{"compound": "PdCuAu2", "space_group": "Fm-3m", "method": "r²SCAN", "N_4d(E_F) of Pd in states/(eV·Pd atom)": 0.30, "N_3d(E_F) of Cu in states/(eV·Cu atom)": 0.098, "N_5d(E_F) of Au in states/(eV·Au atom)": 0.079}
{"compound": "Ta₃CrB₈", "space_group": "P6/mmm, hexagonal", "method": "r²SCAN", "N_5d(E_F) of Ta in states/(eV·Ta atom)": 0.49, "N_3d(E_F) of Cr in states/(eV·Cr atom)": 0.45, "N_2p(E_F) of B in states/(eV·B atom)": 0.085}
{"compound": "Tl5PaS4", "space_group": "C2/m", "method": "r2SCAN+rVV10", "N_6s(E_F) of Tl in states/(eV·Tl atom)": 0.036, "N_6p(E_F) of Tl in states/(eV·Tl atom)": 0.28, "N_6d(E_F) of Pa in states/(eV·Pa atom)": 0.079, "N_5f(E_F) of Pa in states/(eV·Pa atom)": 0.33, "N_3p(E_F) of S in states/(eV·S atom)": 0.034}
{"compound": "LaTiNbIr₂", "space_group": "I-4m2, tetragonal", "method": "r²SCAN", "N_5d(E_F) of La in states/(eV·La atom)": 0.69, "N_4f(E_F) of La in states/(eV·La atom)": 0.062, "N_3d(E_F) of Ti in states/(eV·Ti atom)": 0.67, "N_4d(E_F) of Nb in states/(eV·Nb atom)": 0.56, "N_5d(E_F) of Ir in states/(eV·Ir atom)": 0.15}
{"compound": "Cu4InGa", "space_group": "C2/m", "method": "r²SCAN", "N_3d(E_F) of Cu in states/(eV·Cu atom)": 0.095, "N_5s(E_F) of In in states/(eV·In atom)": 0.074, "N_5p(E_F) of In in states/(eV·In atom)": 0.40, "N_4s(E_F) of Ga in states/(eV·Ga atom)": 0.089, "N_4p(E_F) of Ga in states/(eV·Ga atom)": 0.41}
{"compound": "Au₂CuGa", "space_group": "P4/mmm, tetragonal", "method": "r²SCAN", "N_5d(E_F) of Au in states/(eV·Au atom)": 0.084, "N_3d(E_F) of Cu in states/(eV·Cu atom)": 0.11, "N_4s(E_F) of Ga in states/(eV·Ga atom)": 0.098, "N_4p(E_F) of Ga in states/(eV·Ga atom)": 0.38}
{"compound": "B20 FeGe", "space_group": "P213", "method": "r²SCAN", "N_3d(E_F) of Fe in states/(eV·Fe atom)": 0.48, "N_4s(E_F) of Ge in states/(eV·Ge atom)": 0.016, "N_4p(E_F) of Ge in states/(eV·Ge atom)": 0.084}
{"compound": "Hf₂FeCo₃", "space_group": "R-3m, rhombohedral", "method": "r²SCAN", "N_5d(E_F) of Hf in states/(eV·Hf atom)": 0.53, "N_3d(E_F) of Fe in states/(eV·Fe atom)": 0.40, "N_3d(E_F) of Co in states/(eV·Co atom)": 0.59}